Simulation summary

We ran r2SCAN+U on TiNpAcO6 in P312 and found that its Np-site μ_spin magnitude (incl. SOC) is 1.69 μ_B and its net μ_spin (SOC) is 1.89 μB per formula unit.
When CaInBi in Cmcm is calculated with r2SCAN+rVV10, the N(E_F) with SOC is 0.08 per eV per atom.
When the (001) surface of CsCuBr3 in C2221 (ending in half a plane of CsBr over Br) is calculated with r2SCAN+rVV10, the E − E_VBM of occupied surface states is 0.10 eV, the unoccupied surface-state depth (E_c − E_ss) is 0.14 eV and the tensile surface stress τ averaged over in-plane directions is 0.1 N/m.
We ran r²SCAN on AgZr2Sc in Pmma and found that its imaginary part of the interband dielectric function at 0.5 eV is 73, its imaginary part of the interband dielectric function at 0.75 eV is 60, its imaginary part of the interband dielectric function at 1 eV is 42, its imaginary part of the interband dielectric function at 1.25 eV is 30, its imaginary part of the interband dielectric function at 1.5 eV is 28 and its imaginary part of the interband dielectric function at 2 eV is 24.
When Y6PTe3Se2 in C2/m is calculated with r2SCAN+rVV10, the formation energy from the elements is -1.84 eV atom⁻¹.
We ran DFT-LDA on Au3Cu3Pt2 in P2/m (P2/m-ordered, unlike-pair fraction 67%) (remark: doubtful: it includes the strain energy of another functional's geometry) and found that its formation energy from the elements is -0.04 eV atom⁻¹.
We ran r²SCAN on half-Heusler IrMnSb in F-43m and found that its shortest Ir–Sb distance is 2.65 angstrom and its shortest Mn–Ir distance is 2.65 angstrom.
When ordered Rb0.5Na0.5MgP in P4mm is calculated with r2SCAN+SOC, the valence-band spin-splitting energy is 0.00 meV and the spin splitting of the conduction band is 0.00 meV.
We ran rev-vdW-DF2 on SnZrS2Te2 in P-3m1 and found that its formation energy from the elements is -0.69 eV atom⁻¹.
When C17H19NO2 in P2_1 is calculated with r2SCAN+rVV10 shifted to the HSE06 gap, the n(589 nm) at 27° from the a axis is 1.74, the refractive index along the b axis at 589 nm is 1.76 and the principal index of refraction at λ = 589 nm with vibration direction 32° from c is 1.98.
When BaSeF6 in R-3m is calculated with r²SCAN (remark: has imaginary modes), the clamped-ion dielectric permittivity ε(∞) is 2.59, the refractive index is 1.61, the birefringence is 0.017, the sub-bandgap reflectance is 0.054, the electronic polarisability is 10.2 Å³ per formula unit and the highest polar LO phonon frequency is 561 1/cm.
When Ba3Au2Zn2As4 in P-3m1 is calculated with SevenNet-l3i5 (machine-learned potential), the VRH shear modulus G is 21.31 GPa, the Hill-averaged Young's modulus is 55.90 GPa, the elastic constant C11 is 89.22 GPa, the elastic constant C12 is 42.57 GPa, the elastic constant C13 is 30.18 GPa and the elastic constant C33 is 68.16 GPa.
We ran r²SCAN on Zn16CuLa2 in R3m and found that its worst-axis ρ_0λ is 21.1 ×10⁻¹⁶ Ω m².
We ran HSE on a neutral Ga monovacancy (site 3 of 4) in Ga8Cu4Y in C2/m (26-atom supercell) and found that its density of states within about 0.4 eV of the Fermi energy is 0.247 states/eV per atom.
When F on S's site in Ca5SeS4 in C2/m (site 4i at 0.4 0 0.1) is calculated with HSE, the (+/0) defect level above the top of the valence band is 3.18 eV and the (+/0) defect level below the bottom of the conduction band is 0.05 eV.
When NpScO3 in Pnma is calculated with r2SCAN+U, the convex hull distance ΔE_hull is 0.0 meV per atom and the volumetric mass density is 8.41 g/cm³.